| formula | symmetry | case | functional | remark | result |
|---|---|---|---|---|---|
| Mg2BrI3 | Pm | -3% uniaxial strain along [010] | HSE06+D3 | - | frequency of the lowest Γ-point optical mode (negative values denote imaginary frequencies) 64.23 cm⁻¹ |
| AuNi2VS4 | P-42m | - | r2SCAN | - | formation enthalpy -0.60 eV/atom |
| ordered Ge0.5Si0.5As0.5P0.5 | #156 | at 600 K | r2SCAN+rVV10 | - | 3rd-order/2nd-order force ratio in percent for thermal displacements with classical statistics 21; 100 × τ_4ph⁻¹/τ_total⁻¹ for heat-carrying modes 15; percentage of lattice thermal conductivity from wave-like tunnelling 0.00 |
| P63/mmc Os(10-11) on Fd-3m MgAl2O4(111) | - | - | r2SCAN+rVV10 with HSE06 band edges | this method failed a lab check: a barrier's change between two metals on one substrate | n-type SBH 3.34 eV; p-type SBH 3.93 eV |